| Compound | Space group | Theory | Result |
|---|---|---|---|
| orthorhombic HfMoGa | No. 74 | HSE06 | cell volume (12 atoms) 207.1 Å³ |
| monoclinic Mg2CuGeO4 | No. 8 | PBE | unit cell volume (16 atoms) 170.8 Å³ |
| LaAg(CO3)2 | Pmc21 | PBE0 | volume of the unit cell 251.6 Å³; number of atoms in the cell 20 |
| orthorhombic BaH2 | - | CHGNet 0.3.0+D3(BJ) (machine-learned potential) | volume of the conventional unit cell (Z = 4) 213.7 Å³ |
| rhombohedral LiCuS | No. 166 | r²SCAN+D4 | unit-cell volume (hexagonal axes) 255.1 Å³; number of formula units Z 6 |
| monoclinic In2GaYN4 | No. 8 | PBE | conventional cell volume (Z = 2) 248.4 Å³ |
| triclinic Ti16Ge8O47Te | No. 1 | HSE06 | cell volume V (72 atoms) 1429 Å³ |
| triclinic Sb8Se3S9 | No. 2 | HSE06+D3 | volume of the conventional unit cell (40 atoms) 943.2 Å³; volume per atom 23.58 Å³ |
| orthorhombic BaAu2HfTe4 | No. 23 | HSE06 | unit cell volume 562.7 Å³; number of formula units Z 2 |
| In3Ga4Sb2As5 | R3m | PBEsol | unit-cell volume (hexagonal axes) 1125 Å³; number of atoms in the cell 42 |
| rhombohedral Ga2LuAlS6 | No. 146 | PBEsol | unit-cell volume (hexagonal axes, 30 atoms) 573.6 Å³ |
| monoclinic NbC2O4 | No. 8 | r²SCAN+rVV10 | unit cell volume (28 atoms) 408.8 Å³ |
| tetragonal K5AuO2Te | No. 123 | HSE03+SOC | cell volume V (Z = 1) 270.9 Å³ |
| cubic BaLaAlHfO6 | No. 216 | r2SCAN | unit cell volume (Z = 4) 505.6 Å³; volume per atom 12.64 Å³ |
| tetragonal CdZn2SeTe2 | No. 119 | r2SCAN | cell volume (Z = 2) 342.7 Å³ |
| B1 LaP | - | SCAN | unit-cell volume 222.5 Å³; number of atoms in the cell 8; volume per atom 27.81 Å³ |